{"compound": "TlGdSeS", "space_group": "R3m", "method": "r2SCAN+rVV10", "CBM effective mass [mₑ]": 1.50}
{"compound": "C13H9BrN2O2Te", "space_group": "P21/c", "method": "DFT-LDA", "CBM effective mass [mₑ]": 3.22}
{"compound": "Rb2BeO2", "space_group": "I4/mmm", "method": "PBEsol+D3(BJ)", "CBM effective mass [mₑ]": 0.43}
{"compound": "Na3CrH6", "space_group": "C2/m", "system": "-1% biaxial strain parallel to (001)", "method": "r2SCAN meta-GGA", "CBM effective mass [mₑ]": 0.83}
{"compound": "Rb6BaCl8", "space_group": "Fm-3m", "method": "r2SCAN+rVV10", "CBM effective mass [mₑ]": 0.46}
{"compound": "KMgIrH6", "space_group": "P312", "method": "r2SCAN meta-GGA", "CBM effective mass [mₑ]": 1.00}
{"compound": "Ag2PbHgBr6", "space_group": "R3", "method": "r2SCAN+rVV10", "CBM effective mass [mₑ]": 1.30}
{"compound": "Ba4Pt3Si16P4", "space_group": "P-43n", "method": "r2SCAN+rVV10, without spin-orbit coupling, over all directions", "CBM effective mass [mₑ]": 0.91}
{"compound": "stillwellite-type SrBAsO5", "method": "r2SCAN meta-GGA", "CBM effective mass [mₑ]": 0.54}
{"compound": "LaBiO2S", "space_group": "P21/m", "method": "r2SCAN meta-GGA", "CBM effective mass [mₑ]": 0.94}
{"compound": "CsKTeSe", "space_group": "P3m1", "system": "in the CsRbTeSe lattice", "method": "r2SCAN meta-GGA", "CBM effective mass [mₑ]": 0.34}
{"compound": "anti-Ruddlesden–Popper Ca4As2O", "system": "+1.5% biaxial strain parallel to (100), zero out-of-plane strain", "method": "vdW-DF-cx", "CBM effective mass [mₑ]": 0.27}
{"compound": "TlZnMoF6", "space_group": "Imma", "method": "r2SCAN+U", "CBM effective mass [mₑ]": 1.70}
{"compound": "NaSn(C2O4)F·H2O", "space_group": "P-1", "method": "r2SCAN+rVV10", "CBM effective mass [mₑ]": 5.40}
{"compound": "RaThSb2", "space_group": "R-3m", "method": "r2SCAN+rVV10", "CBM effective mass [mₑ]": 0.27}
{"compound": "VTe2H", "space_group": "R3m", "system": "isolated sheet, 3L", "method": "DFT-LDA", "CBM effective mass [mₑ]": 0.62}
{"compound": "Zn2V3O8", "space_group": "P-1", "method": "r2SCAN+U", "CBM effective mass [mₑ]": 5.00}
{"compound": "Sr2TeSe2", "space_group": "I4/mmm", "method": "GLLB-SC", "CBM effective mass [mₑ]": 0.32}
{"compound": "SnPb4Se2Te3", "space_group": "R3m", "method": "DFT (PBEsol)", "remark": "doubtful: the gap is so narrow that the bands may be inverted", "CBM effective mass [mₑ]": 0.11}
{"compound": "CuV3O8", "space_group": "P-1", "method": "r2SCAN meta-GGA", "CBM effective mass [mₑ]": 3.00}
{"compound": "In5GaAlN7", "space_group": "R3m", "method": "MS0", "CBM effective mass [mₑ]": 0.11}
{"compound": "Nb4Ir4Ga2BiSb", "space_group": "I-4", "system": "+4.5% shear, axes [110] and [001]", "method": "DFT (PBEsol)", "remark": "doubtful", "CBM effective mass [mₑ]": 0.24}
{"compound": "Al2(SO4)(OH)3Cl·6H2O", "space_group": "C2/c", "method": "r2SCAN+rVV10", "CBM effective mass [mₑ]": 0.51}
{"compound": "K2PdS2", "space_group": "Cmc21", "method": "OFR2", "CBM effective mass [mₑ]": 0.80}
{"compound": "AuIn5Se8", "space_group": "C2", "method": "r2SCAN+rVV10", "CBM effective mass [mₑ]": 0.11}
{"compound": "InSbTe3", "space_group": "R3m", "method": "r2SCAN+rVV10", "CBM effective mass [mₑ]": 0.21}
{"compound": "Li4CrW3O12", "space_group": "P1", "method": "r2SCAN+U", "CBM effective mass [mₑ]": 1.90}
{"compound": "BaFe2(P2O7)2", "space_group": "C2/c", "method": "r2SCAN+U", "CBM effective mass [mₑ]": 8.20}
{"compound": "AmSb5O12", "space_group": "R-3m", "method": "r2SCAN meta-GGA", "CBM effective mass [mₑ]": 25.00}
{"compound": "Cd2UO5", "space_group": "C2/c", "method": "r2SCAN meta-GGA", "CBM effective mass [mₑ]": 46.00}
{"compound": "SrAgPO4", "space_group": "I-4", "method": "DFT (PBEsol)", "CBM effective mass [mₑ]": 0.55}
{"compound": "RbKLiAs", "space_group": "P21/m", "method": "DFT (PBEsol)", "CBM effective mass [mₑ]": 0.15}